{"compound": "TeO3", "space_group": "No. 62", "method": "r²SCAN", "unit cell volume (16 atoms) [Å³]": 188.8, "volume per atom [Å³]": 11.80}
{"compound": "LiBiI4", "space_group": "No. 12", "method": "PBE+D3(BJ)", "unit cell volume [Å³]": 434.3, "number of formula units Z": 2}